compound, symmetry, functional, maximum longitudinal piezoelectric coefficient e33* [C m⁻²], largest longitudinal piezoelectric charge coefficient [pC/N], largest shear component of the piezoelectric strain tensor [pC/N], hydrostatic d coefficient magnitude [pC/N], maximum longitudinal piezoelectric voltage coefficient [mV m/N], max. coupling kt² [%]
hexagonal Er3NiGaS7, "P6_3, No. 173", r2SCAN and HSE06, 0.85, 8.6, 9.1, 4.2, 62.1, 4.3